Simulation summary

- Pb2CGe (P-4m2, tetragonal): PBE+D3(BJ) volume of the unit cell 100.3 Å³, number of atoms in the cell 4
- Cd3ZnSe8 (R-3, rhombohedral): MACE-MPA-0 (machine-learned potential) volume of the unit cell (hexagonal axes) 891.5 Å³, number of formula units Z 3
- ScCsO2 (I-42d, tetragonal): r²SCAN+rVV10 volume of the unit cell (16 atoms) 325.0 Å³
- Cd3Zn2S3Se2 (Cm): r²SCAN volume of the unit cell 482.9 Å³, number of formula units Z 2
- VFeSb (F-43m): WC volume of the unit cell 188.2 Å³, number of formula units Z 4
- Ge2SSe3 (P-1): rev-vdW-DF2 volume of the unit cell (12 atoms) 271.3 Å³
- SrBaO2 (R-3m, rhombohedral): GGA-PBEsol volume of the unit cell (hexagonal axes) 226.9 Å³, number of formula units Z 3, volume per atom 18.91 Å³
- ZnCu2GeSeS2Te (Cm, monoclinic): r²SCAN0 volume of the unit cell (Z = 2) 340.3 Å³, volume per atom 21.27 Å³
- SnIr3Mg2 (P63/mmc, hexagonal): r²SCAN volume of the unit cell (Z = 2) 208.9 Å³
- HT-AlLiK2F6: r²SCAN volume of the unit cell (hexagonal axes) 741.6 Å³, number of atoms in the cell 60
- Mn3BN (Cmcm, orthorhombic): r²SCAN volume of the unit cell (20 atoms) 195.8 Å³
- In6AlN7 (C2/m): SevenNet-0 (machine-learned potential) volume of the unit cell (Z = 2) 354.2 Å³
- Y4AuC2 (Cmcm): r²SCAN volume of the unit cell (Z = 4) 584.6 Å³, volume per atom 20.88 Å³
- Sn2CaN2 (R-3m, rhombohedral): LDA volume of the unit cell (hexagonal axes, 15 atoms) 263.2 Å³
- In3Os (P42/mnm, tetragonal): GGA-PBE volume of the unit cell 373.3 Å³, number of formula units Z 4
- Ga2NSb (P-4m2): PET-OMAD-S (machine-learned potential) volume of the unit cell (4 atoms) 74.59 Å³
- Li4BN2Cl (P4/mmm, tetragonal): SCAN volume of the unit cell 138.1 Å³, number of atoms in the cell 8, volume per atom 17.26 Å³
- HgMgTe2 (P63mc): GGA-PBEsol volume of the unit cell (8 atoms) 271.9 Å³
- V2La2O9 (C2/m, monoclinic): PET-OMat-S (machine-learned potential) volume of the unit cell 356.7 Å³, number of formula units Z 2
- NiKGe (P4/nmm, tetragonal): r²SCAN+rVV10 volume of the unit cell (6 atoms) 134.9 Å³, volume per atom 22.49 Å³
- Lu2Ga2P2SbAs (P2): HSE volume of the unit cell 187.5 Å³, number of formula units Z 1
- phenacite (beryllium silicate): r²SCAN volume of the unit cell (hexagonal axes, 126 atoms) 1109 Å³
- NbTaLi2O6 (R-3, rhombohedral): GGA-PBE volume of the unit cell (hexagonal axes) 325.7 Å³, number of formula units Z 3, volume per atom 10.86 Å³
- Pt3Si2 (Cmcm, orthorhombic): HISS volume of the unit cell (Z = 4) 293.8 Å³
- Zn2Ca2Sr3Ba5 (Imm2, orthorhombic): r²SCAN volume of the unit cell 1160 Å³, number of formula units Z 2
- ZnBaF2Cl2 (R-3m, rhombohedral): GGA-PBEsol volume of the unit cell (hexagonal axes, 18 atoms) 413.7 Å³
- Cr5Nb3 (Im-3m, cubic): r²SCAN volume of the unit cell (16 atoms) 222.4 Å³
- AgCu4Mg5 (P4/mmm, tetragonal): r²SCAN volume of the unit cell (10 atoms) 157.5 Å³, volume per atom 15.75 Å³
- CsMnBr3 (P63/mmc): revTPSS volume of the unit cell (Z = 2) 334.6 Å³
- MgLu2RhO6 (R-3): SevenNet-l3i5 (machine-learned potential) volume of the unit cell (hexagonal axes, 30 atoms) 357.7 Å³, volume per atom 11.92 Å³
- HfY2Mg3 (P4/mmm, tetragonal): GGA-PBEsol volume of the unit cell (Z = 1) 146.5 Å³
- zinc metagermanate (ZnGeO3) (Amm2, orthorhombic): LDA volume of the unit cell (10 atoms) 138.3 Å³, volume per atom 13.83 Å³